Calculated properties

r²SCAN run on Pd6SbTe2 (I4mm) finished: total magnetic moment = 0.00 μB per formula unit
PBE+U run on Ga3KNiO6 (P-1) (remark: another spin order may be lower) finished: total spin moment = 2.00 μB per formula unit
r²SCAN run on MnNi6Zn (P4/mmm) finished: magnetic moment per formula unit = 6.66 μB
HSE run on BaFeMnP2 (I-4m2) (remark: doubtful: the cells may be in different spin or electronic states, so their differences needn't come from the stated change) finished: total spin moment = 7.00 μB per formula unit
r²SCAN run on CaGe2InRu (I4/mmm) finished: total magnetic moment = 0.00 μB per formula unit
r²SCAN run on GaGdPd (P-62m) (remark: another spin order may be lower) finished: total magnetic moment = 7.37 μB/formula unit
SCAN run on spinel CdCr2S4 finished: total magnetic moment per formula unit = 6.00 μB
r²SCAN run on Mn3FeBe2B4 (Amm2) (remark: the magnetic order is undecided) finished: magnetic moment = 0.00 μB per formula unit